Q: What does Boltzmann equation in the hybrid HSE06 give for LaBiMn$_{4}$O$_{12}$ [#162] (temperature: 300) (remark: without scattering by spins)?
A: The mean lattice thermal conductivity at 300 K by the Boltzmann equation in HSE06 is 9.03 W/(m K), the lattice thermal conductivity in its worst direction at 300 K by the Boltzmann equation in HSE06 is 5.08 W/(m K) and the ratio of the best direction's lattice thermal conductivity to the worst's at 300 K by the Boltzmann equation in HSE06 is 2.17.

Q: What does Boltzmann equation in the hybrid HSE06 give for 2H-copper(I) aluminate [#194] (temperature: 300)?
A: The mean lattice thermal conductivity at 300 K by the Boltzmann equation in HSE06 is 61.28 W/(m K), the lattice thermal conductivity in its worst direction at 300 K by the Boltzmann equation in HSE06 is 51.44 W/(m K), the ratio of the best direction's lattice thermal conductivity to the worst's at 300 K by the Boltzmann equation in HSE06 is 1.57, the mean width of the phonons, as a share of their frequency, at 300 K by the Boltzmann equation in HSE06 is 0.76 % and the share of the lattice thermal conductivity that is tunnelling between modes at 300 K by the Boltzmann equation in HSE06 is 0.40 %.
In experiments on CuAlO2 (delafossite, R-3m), the thermal conductivity is 3.5 W/(m K) (298 K, bulk material).